Simulation summary

formula, symmetry, functional, E_above_hull [meV per atom], energy of cohesion [eV/atom], total DOS at the Fermi energy [per eV per atom], Sommerfeld constant without mass enhancement [mJ/(mol K²)], density [g/cc], formation enthalpy with spin-orbit coupling [eV/atom]
AuZn7, Fm-3m, DFT-r2SCAN, 58, 1.75, 0.31, 5.84, 9.30, -0.037
Rb3PbPu3S8, R-3m, r2SCAN+rVV10, 19, 4.41, 0.56, 20.0, 5.46, -1.645